Computed values

With hybrid DFT (HSE06), we obtain for a native Sr interstitial (Sr<sub>i</sub>) in hexagonal Nb<sub>2</sub>O<sub>9</sub>Sr<sub>4</sub> (P6<sub>3</sub>/m) (remark: further charges may be stable) a trap level E<sub>t</sub> − E<sub>v</sub> (+1/+2) of 3.58 eV, a trap depth E<sub>c</sub> − E<sub>t</sub> (+1/+2) of 1.84 eV, a trap level E<sub>t</sub> − E<sub>v</sub> (0/+1) of 3.75 eV and a trap depth E<sub>c</sub> − E<sub>t</sub> (0/+1) of 1.67 eV.